| Compound | Symmetry | Functional | Result |
|---|---|---|---|
| monoclinic Rb2PbZn2Se4 | C2/m, No. 12 | r²SCAN+rVV10 | valence-band separation E_v1 − E_v2 0.75 eV |
| triclinic C12H12Cl2CuN2O10 | P-1, No. 2 | r²SCAN+rVV10 | formation energy -0.23 eV per atom |
| orthorhombic LaCmPo6 | Amm2, No. 38 | r²SCAN+rVV10 | DFT+SOC formation energy -0.858 eV per atom; density of states at the Fermi level with spin-orbit coupling 0.28 per eV per atom |
| tetragonal Ti4MoIr3 | P4/mmm, No. 123 | vdW-DF-C09 | density of states within about 0.2 eV of the Fermi energy 0.859 states/eV per atom |